First-principles data

compound  space group  system  theory  result
MgCd2Br6  C2/m  -  r²SCAN+rVV10 shifted to the HSE06 gap  photon energy hν at the 1 per micron onset of direct absorption 4.49 eV; calculated absorption onset energy minus bandgap 0.25 eV; photon energy hν at the 10 per micron onset of direct absorption 5.18 eV; optical absorption coefficient for vertical transitions at a wavelength of 589 nm 0.00 per μm; limiting efficiency of a 0.5-micrometre-thick solar cell based on the direct absorption spectrum 0.0 %
P-6m2 LiPd(10-11) on Cmce KO(110), fit 3  -  -  r²SCAN+rVV10  shortest interatomic distance across the interface 1.84 angstrom; interface dipole (ID) 2.71 eV
Na3BeAlSi2O8  P21212  -  DFT-r2SCAN  pressure coefficient of the highest-frequency mode 5.0 cm-1/GPa; Grüneisen constant of the highest-frequency vibration 0.36; lowest mode gamma of vibrations at 50 cm-1 or higher -0.5; bulk modulus B 80 GPa
Ti5Nb3C4  Cm  neutral Ti vacancy (site 1 of 4), 24-atom cell  DFT-r2SCAN  DOS within ~0.4 eV of EF 0.568 states/eV per atom
ScSnH  Cmcm  (010)-oriented surface  DFT-r2SCAN  specific surface energy 0.71 J/m2
Rb2V3O8  P4bm  -  DFT-r2SCAN  cell volume per atom 17.1 Å³/atom
beta-SiC  -  +1% biaxial strain in the (111) plane, other dimensions held  EDIP (force field)  minimum optical phonon frequency ω_min at the Γ point (imaginary modes negative) 1080 1/cm
PaI₂Br  Imm2  -  r²SCAN+rVV10  me* (DOS) 2.9 mₑ; effective DOS Nc (T = 300 K) 1.2e+20 cm^-3; separation between the lowest conduction band and the next one of the same spin 0.00 eV; valence-band hole effective mass 34 mₑ; mh* (DOS) 19 mₑ; NV (300 K) 2e+21 cm^-3